First-principles data

r²SCAN predicts that Fe₆AlGe (P4/mmm) has an energy above hull of 5 meV/atom, a cohesive energy of 4.56 eV/atom, a states at Fermi level of 0.43 per eV per atom, an unenhanced Sommerfeld coefficient of 8.08 mJ/(mol K²) and a density of 7.44 g/cm³.